First-principles data

Task: estimate the r²SCAN result for CuInSn2O6 (space group R3).
Answer: unit cell volume (hexagonal axes) 372.8 Å³ and number of formula units Z 3